formula, space group, functional, result
Zr2CoBi, "P21/m, monoclinic", r²SCAN, "plasma energy 1.92 eV; rms band velocity at the Fermi level 2.28 ×10⁵ m/s; ρλ 32.6 ×10⁻¹⁶ Ω m²; ħω_p,min 1.64 eV; maximum plasma energy ħω_p 2.12 eV; ρ × λ (best axis) 27.0 ×10⁻¹⁶ Ω m²"
MgIrZn, "Imma, orthorhombic", r²SCAN, "plasma energy 4.59 eV; rms band velocity at the Fermi level 5.48 ×10⁵ m/s; ρλ 14.9 ×10⁻¹⁶ Ω m²; ħω_p,min 2.90 eV; maximum plasma energy ħω_p 5.67 eV; ρ × λ (best axis) 10.2 ×10⁻¹⁶ Ω m²"
Cu5Si2S7, "C2, monoclinic", r²SCAN, "plasma energy 1.54 eV; rms band velocity at the Fermi level 1.72 ×10⁵ m/s; ρλ 39.1 ×10⁻¹⁶ Ω m²; ħω_p,min 1.14 eV; maximum plasma energy ħω_p 1.78 eV; ρ × λ (best axis) 28.3 ×10⁻¹⁶ Ω m²"
La3Pt2Sn4, "C2/m, monoclinic", r²SCAN, "plasma energy 2.50 eV; rms band velocity at the Fermi level 3.88 ×10⁵ m/s; ρλ 32.0 ×10⁻¹⁶ Ω m²; ħω_p,min 2.07 eV; maximum plasma energy ħω_p 3.10 eV; ρ × λ (best axis) 21.3 ×10⁻¹⁶ Ω m²"
Mg2Rh5InB2, "P4/mbm, tetragonal", r²SCAN, "plasma energy 4.01 eV; rms band velocity at the Fermi level 5.57 ×10⁵ m/s; ρλ 17.7 ×10⁻¹⁶ Ω m²; ħω_p,min 3.16 eV; maximum plasma energy ħω_p 5.32 eV; ρ × λ (best axis) 10.2 ×10⁻¹⁶ Ω m²"
CaRhO3, Cmcm, r²SCAN, "plasma energy 1.82 eV; rms band velocity at the Fermi level 2.15 ×10⁵ m/s; ρλ 35.8 ×10⁻¹⁶ Ω m²; ħω_p,min 0.54 eV; maximum plasma energy ħω_p 2.32 eV; ρ × λ (best axis) 22.0 ×10⁻¹⁶ Ω m²"
Pa3Ru2RhGa3, "P-62m, hexagonal", r²SCAN, "plasma energy 2.22 eV; rms band velocity at the Fermi level 2.27 ×10⁵ m/s; ρλ 24.1 ×10⁻¹⁶ Ω m²; ħω_p,min 1.94 eV; maximum plasma energy ħω_p 2.70 eV; ρ × λ (best axis) 15.9 ×10⁻¹⁶ Ω m²"
Nb3Mn, Fm-3m, r²SCAN, plasma energy 5.09 eV; rms band velocity at the Fermi level 4.10 ×10⁵ m/s; ρλ 8.61 ×10⁻¹⁶ Ω m²
Ca2Pd5Zn4, "Fmmm, orthorhombic", r²SCAN, "plasma energy 4.50 eV; rms band velocity at the Fermi level 6.33 ×10⁵ m/s; ρλ 17.1 ×10⁻¹⁶ Ω m²; ħω_p,min 3.42 eV; maximum plasma energy ħω_p 6.05 eV; ρ × λ (best axis) 10.8 ×10⁻¹⁶ Ω m²"
ScZr2Zn6, "P6/mmm, hexagonal", r²SCAN, "plasma energy 3.98 eV; rms band velocity at the Fermi level 4.41 ×10⁵ m/s; ρλ 14.2 ×10⁻¹⁶ Ω m²; ħω_p,min 3.56 eV; maximum plasma energy ħω_p 4.71 eV; ρ × λ (best axis) 9.95 ×10⁻¹⁶ Ω m²"
YCo3H2, R-3m, r²SCAN, "plasma energy 2.46 eV; rms band velocity at the Fermi level 3.10 ×10⁵ m/s; ρλ 28.9 ×10⁻¹⁶ Ω m²; ħω_p,min 1.08 eV; maximum plasma energy ħω_p 2.91 eV; ρ × λ (best axis) 20.8 ×10⁻¹⁶ Ω m²"
YMgNi, P-62m, r²SCAN, "plasma energy 3.20 eV; rms band velocity at the Fermi level 2.88 ×10⁵ m/s; ρλ 15.8 ×10⁻¹⁶ Ω m²; ħω_p,min 2.60 eV; maximum plasma energy ħω_p 4.15 eV; ρ × λ (best axis) 9.47 ×10⁻¹⁶ Ω m²"
Fe2Al3, "I4/mmm, tetragonal", r²SCAN, "plasma energy 2.97 eV; rms band velocity at the Fermi level 2.80 ×10⁵ m/s; ρλ 16.7 ×10⁻¹⁶ Ω m²; ħω_p,min 1.66 eV; maximum plasma energy ħω_p 3.44 eV; ρ × λ (best axis) 12.7 ×10⁻¹⁶ Ω m²"
ScRh4CuAl2, P4/mmm, r²SCAN, "plasma energy 4.01 eV; rms band velocity at the Fermi level 4.80 ×10⁵ m/s; ρλ 15.7 ×10⁻¹⁶ Ω m²; ħω_p,min 3.75 eV; maximum plasma energy ħω_p 4.13 eV; ρ × λ (best axis) 14.9 ×10⁻¹⁶ Ω m²"
Ni2AlSi, P4/mmm, r²SCAN, "plasma energy 6.30 eV; rms band velocity at the Fermi level 8.59 ×10⁵ m/s; ρλ 10.8 ×10⁻¹⁶ Ω m²; ħω_p,min 5.34 eV; maximum plasma energy ħω_p 6.72 eV; ρ × λ (best axis) 9.41 ×10⁻¹⁶ Ω m²"
Nb4Ni4Si7, I4/mmm, r²SCAN, "plasma energy 2.20 eV; rms band velocity at the Fermi level 2.32 ×10⁵ m/s; ρλ 26.9 ×10⁻¹⁶ Ω m²; ħω_p,min 2.18 eV; maximum plasma energy ħω_p 2.20 eV; ρ × λ (best axis) 26.3 ×10⁻¹⁶ Ω m²"
Y3PtIn3Sn2, "P-62m, hexagonal", r²SCAN, "plasma energy 3.42 eV; rms band velocity at the Fermi level 4.76 ×10⁵ m/s; ρλ 21.7 ×10⁻¹⁶ Ω m²; ħω_p,min 2.99 eV; maximum plasma energy ħω_p 3.61 eV; ρ × λ (best axis) 20.0 ×10⁻¹⁶ Ω m²"
Mg4ZrTa3N8, R-3m, r²SCAN, "plasma energy 4.74 eV; rms band velocity at the Fermi level 6.34 ×10⁵ m/s; ρλ 14.4 ×10⁻¹⁶ Ω m²; ħω_p,min 2.78 eV; maximum plasma energy ħω_p 5.46 eV; ρ × λ (best axis) 11.0 ×10⁻¹⁶ Ω m²"
Ni2Cu3Al3, P-62m, r²SCAN, "plasma energy 5.70 eV; rms band velocity at the Fermi level 7.37 ×10⁵ m/s; ρλ 11.7 ×10⁻¹⁶ Ω m²; ħω_p,min 5.68 eV; maximum plasma energy ħω_p 5.75 eV; ρ × λ (best axis) 9.70 ×10⁻¹⁶ Ω m²"
VGe, P213, r²SCAN, plasma energy 3.42 eV; rms band velocity at the Fermi level 3.68 ×10⁵ m/s; ρλ 15.9 ×10⁻¹⁶ Ω m²
Hf2Al3Si2, "C2/m, monoclinic", r²SCAN, "plasma energy 4.46 eV; rms band velocity at the Fermi level 5.56 ×10⁵ m/s; ρλ 14.8 ×10⁻¹⁶ Ω m²; ħω_p,min 4.03 eV; maximum plasma energy ħω_p 5.17 eV; ρ × λ (best axis) 11.4 ×10⁻¹⁶ Ω m²"
Ca2Pd, "P-62m, hexagonal", r²SCAN, "plasma energy 2.73 eV; rms band velocity at the Fermi level 3.85 ×10⁵ m/s; ρλ 27.4 ×10⁻¹⁶ Ω m²; ħω_p,min 2.68 eV; maximum plasma energy ħω_p 2.76 eV; ρ × λ (best axis) 26.5 ×10⁻¹⁶ Ω m²"
LaNi4In, "Cmmm, orthorhombic", r²SCAN, "plasma energy 3.34 eV; rms band velocity at the Fermi level 3.69 ×10⁵ m/s; ρλ 17.4 ×10⁻¹⁶ Ω m²; ħω_p,min 3.27 eV; maximum plasma energy ħω_p 3.41 eV; ρ × λ (best axis) 16.7 ×10⁻¹⁶ Ω m²"
Bi2CoSbO8, "Cmmm, orthorhombic", r2SCAN+U, "plasma energy 2.32 eV; rms band velocity at the Fermi level 4.56 ×10⁵ m/s; ρλ 43.5 ×10⁻¹⁶ Ω m²; ħω_p,min 1.35 eV; maximum plasma energy ħω_p 3.20 eV; ρ × λ (best axis) 22.5 ×10⁻¹⁶ Ω m²"